First-principles data

| compound | space group | method | remark | magnetic moment [μB per formula unit] |
|---|---|---|---|---|
| Cr7Fe3O16 | P1 | r²SCAN+U | - | 4.00 |
| pyrophanite (manganese metatitanate) | R-3 | WC | not the ground state | 5.0 |
| PtRuGeSi | P4mm | PBE | - | 0.44 |
| elpasolite-type F6FeK2Li | - | r²SCAN+U | - | 0.00 |
| La2Ni5B4 | C2/m | r²SCAN | - | 0.00 |
| Ba3P | C2/m | LDA | - | 0.00 |
| O3-type NaCrS2 | R-3m | r²SCAN | the magnetic order is undecided | 3.0 |
| BC3Na | Cmmm | r²SCAN | - | 0.00 |
| Sc2NiGe | P21/m | r²SCAN | - | 0.00 |
| CoFe2Ga5 | P4/mmm | r²SCAN | - | 3.00 |
| Ga3Ru4Zr | R-3m | r²SCAN | - | 0.00 |
| PdTe4 | Pmna | rev-vdW-DF2 | - | 0.00 |